Within HSE06 with spin-orbit coupling where it matters, at 300 K, SnMg₂Li₆S₆ [#148] is found to have a valence-band DOS effective mass m_d* from HSE06 of 5.28 mₑ.